Simulation summary

Crystal, Space group, Case, Theory, Longest distance from Te to its first shell of neighbours [Å], Strain normal to the (001) plane [%]
Cd₄SeTe₃, Pm, (001) plane strained biaxially by -0.5%, hybrid DFT (HSE06), 2.861, 0.497